DFT results

## Nb5Fe in P4/mmm, +1.6% biaxial strain in the (001) plane, other dimensions held
HISS results
computed band gap: 0.0 eV

## B-Ta2O5
DFT-PBEsol results
computed band gap: 3.2 eV
measured: Ta2O5 (phase not stated): band gap = 4.0 eV

## Al6C3N2 in R-3m, at p = 12 GPa
hybrid DFT (HSE06) results
remark: doubtful: so small a gap may close between the k-points
computed band gap: 0.1 eV

## Li4YSbO6 in C2
hybrid DFT (HSE06) results
computed band gap: 5.2 eV